DFT results

[r²SCAN] orthorhombic ZnIr2Ca2 (Immm): unit cell volume (Z = 2) = 204.2 Å³
[HSE06] rhombohedral Zn4HgRb16P8 (R-3m): unit cell volume (hexagonal axes, Z = 3) = 3303 Å³
[PBEsol] orthorhombic Li5NI2 (Immm): unit cell volume (16 atoms) = 315.4 Å³
[PET-OMAD-S (machine-learned potential)] cubic Al4RhIr3 (Im-3m): unit cell volume (16 atoms) = 212.7 Å³
[MACE-MPA-0+D3(BJ) (machine-learned potential)] α-HgI2 (P42/nmc): unit cell volume (Z = 2) = 243.1 Å³, volume per atom = 40.51 Å³
[r²SCAN] Na3MnCl5 (I4/mcm): unit cell volume = 853.8 Å³, number of atoms in the cell = 36
[r²SCAN] orthorhombic AgCaLi (Pnma): unit cell volume (12 atoms) = 284.5 Å³
[r²SCAN] MgS (P63mc): unit cell volume = 453.8 Å³, number of atoms in the cell = 20, volume per atom = 22.69 Å³
[r²SCAN] rhombohedral Ru3ZrRa4O12 (R-3m): unit cell volume (hexagonal axes, Z = 3) = 879.0 Å³
[r²SCAN] orthorhombic Sr3SiH2 (Cmcm): unit cell volume (24 atoms) = 607.6 Å³, volume per atom = 25.32 Å³
[r²SCAN] SnGeC4 (P3m1): unit cell volume = 133.1 Å³, number of atoms in the cell = 12, volume per atom = 11.09 Å³
[r²SCAN] NaInTe2 (I4/mcm): unit cell volume = 509.3 Å³, number of formula units Z = 4
[SG4] trigonal In2AuCu2 (P3m1): unit cell volume (Z = 1) = 87.46 Å³
[PBEsol] ScHfB4 (Immm): unit cell volume = 117.0 Å³, number of formula units Z = 2
[r²SCAN] Y2Ir2Zn (Immm): unit cell volume (Z = 2) = 199.2 Å³
[r2SCAN+D3(BJ)] monoclinic CuK5O4 (C2/m): unit cell volume = 373.0 Å³, number of formula units Z = 2